MnGaF<sub>5</sub> (C2/c, no. 15)
functional: r2SCAN+U
Curie Weiss temperature: -15 K

Tl<sub>2</sub>NiSnO<sub>6</sub> (C2, no. 5)
functional: r2SCAN+U
Curie Weiss temperature: -21 K

TiTa2O6 (P42/mnm)
functional: r2SCAN+U
Curie Weiss temperature: -30 K

SrCa<sub>2</sub>LaCo (P4/mmm, no. 123)
functional: r²SCAN
Curie Weiss temperature: 182 K

Na<sub>4</sub>NiTeO<sub>6</sub> (P-1, no. 2)
functional: r2SCAN+U
Curie Weiss temperature: 20 K

LaTi<sub>2</sub>Ga<sub>4</sub> (I4/mmm, no. 139)
functional: r²SCAN
Curie Weiss temperature: 261 K
fastest magnon speed: 32 km/s

V<sub>3</sub>Fe (P4/mmm, no. 123)
functional: r²SCAN
Curie Weiss temperature: -2460 K

Mg2Al3VS8 (R-3m)
functional: r²SCAN
Curie Weiss temperature: -16 K

Fe2RhCl8 (Cm)
functional: r2SCAN+U+rVV10
remark: Some of its fitted couplings may be false, so none of these values can be relied on
Curie Weiss temperature: 4.9 K

Co2O3F (Cmce)
functional: r2SCAN+U
Curie Weiss temperature: -708 K

Ag<sub>2</sub>RhV<sub>2</sub>S<sub>6</sub> (P-1, no. 2)
functional: r²SCAN
remark: The state that began with all its spins parallel lies 96 meV per spin above this order in r2SCAN, which is far more than in the model. So its spins don't follow the model, and none of these values can be relied on
Curie Weiss temperature: 374 K

C<sub>12</sub>H<sub>20</sub>CoN<sub>6</sub>O<sub>8</sub>S<sub>2</sub> (C2/m, no. 12)
functional: r2SCAN+rVV10
Curie Weiss temperature: -0.62 K